DFT results

* Cl2SY2 (R-3m): isotropic Eliashberg theory in r²SCAN superconducting transition temperature from isotropic Eliashberg theory 3.6 K
* Sc5As4S (Immm): isotropic Eliashberg theory in r²SCAN superconducting transition temperature from isotropic Eliashberg theory 0.0 K
* Mo2Tc (P-3m1): isotropic Eliashberg theory in r²SCAN superconducting transition temperature from isotropic Eliashberg theory 22.7 K
* Tc7N (R-3), spin-orbit: if heavy: isotropic Eliashberg theory in r²SCAN superconducting transition temperature from isotropic Eliashberg theory 13.0 K